First-principles data

VTaO5 in P4/n, for T = 300 K / DFT (r2SCAN) / frequency below which heat is carried (50%): 65 cm-1 / frequency below which heat is carried (90%): 247 cm-1
Sc4N2Se3 in C2/m, for T = 300 K / DFT (r2SCAN) / frequency below which heat is carried (50%): 81 cm-1 / frequency below which heat is carried (90%): 238 cm-1
RbCaSb in P4/nmm, at 300 K / r²SCAN+rVV10 / frequency below which heat is carried (50%): 36 cm-1 / frequency below which heat is carried (90%): 177 cm-1
Ba2In2O5 in C2/m, at 300 K / DFT (r2SCAN) / frequency below which heat is carried (50%): 46 cm-1 / frequency below which heat is carried (90%): 212 cm-1